First-principles data

| formula | symmetry | functional | remark | result |
|---|---|---|---|---|
| Al2GeS4 | P-3m1, trigonal | r2SCAN+rVV10 | - | cell volume 148.4 Å³; number of atoms in the cell 7 |
| Ag2ZnSiS2Te2 | Pm | HSE06 | - | unit-cell volume 405.7 Å³; number of atoms in the cell 16 |
| GeSiO4 | P21/c, monoclinic | PBE | - | volume of the conventional unit cell (12 atoms) 106.5 Å³ |
| Sr3CaS4 | P4/mmm | r2SCAN | - | volume of the unit cell 212.8 Å³; number of formula units Z 1; volume per atom 26.60 Å³ |
| NaLi2BiO4 | Cmmm, orthorhombic | PBEsol | - | unit cell volume (16 atoms) 179.4 Å³; volume per atom 11.21 Å³ |
| SnSi3 | Cmcm, orthorhombic | PBEsol | - | conventional cell volume 369.4 Å³; number of formula units Z 4 |
| ZrAgIn2 | P4/mmm | r2SCAN | - | unit-cell volume 83.07 Å³; number of atoms in the cell 4 |
| V3B3C | Cmcm, orthorhombic | PET-OMat-S (machine-learned potential) | - | cell volume 241.4 Å³; number of atoms in the cell 28 |
| InAlSb2 | P3m1 | PBEsol | doubtful | conventional cell volume 126.2 Å³; number of formula units Z 1; volume per atom 31.55 Å³ |
| Ca2HfRuO6 | C2/m, monoclinic | SevenNet-l3i5 (machine-learned potential) | - | cell volume (Z = 2) 249.2 Å³ |
| Hf7Ni3 | P63mc, hexagonal | r2SCAN | - | cell volume 378.0 Å³; number of atoms in the cell 20 |
| K2ReF6 | P-3m1 | PBE | - | cell volume V 146.2 Å³; number of formula units Z 1; volume per atom 16.25 Å³ |
| BaZrN2 | P4/nmm | PBEsol | - | conventional cell volume 142.4 Å³; number of formula units Z 2 |
| Mg17Ga12 | I-43m, cubic | r2SCAN | - | unit cell volume (Z = 2) 1117 Å³ |
| TaGa2 | Cmcm | r2SCAN | - | volume of the unit cell (12 atoms) 192.1 Å³; volume per atom 16.01 Å³ |
| V3W3Al | P-1 | r2SCAN | - | unit cell volume 205.1 Å³; number of atoms in the cell 14 |
| Pt4Ni | I4/m | r2SCAN | - | conventional cell volume (10 atoms) 145.7 Å³ |
| Sr9Cu6Hf7O20S6 | P2/m, monoclinic | r2SCAN+U | - | volume of the unit cell 742.1 Å³; number of atoms in the cell 48 |
| Fe2P2O7 | P21/c | r2SCAN | - | volume of the conventional unit cell (22 atoms) 241.6 Å³; volume per atom 10.98 Å³ |
| Mg4Se3Te | R3m, rhombohedral | PBEsol | - | volume of the conventional unit cell (hexagonal axes) 668.0 Å³; number of formula units Z 3 |
| Sc2InAlN4 | P4mm, tetragonal | HSE06 | - | unit cell volume 88.13 Å³; number of atoms in the cell 8; volume per atom 11.02 Å³ |
| B1 NbC | - | r2SCAN+rVV10 | - | volume of the unit cell (Z = 4) 89.63 Å³ |
| Pb2TeSeO6 | Pm, monoclinic | SevenNet-l3i5 (machine-learned potential) | - | unit-cell volume (10 atoms) 176.5 Å³; volume per atom 17.65 Å³ |
| FeCr2Te4 | C2/m, monoclinic | r2SCAN | - | cell volume V 342.2 Å³; number of atoms in the cell 14 |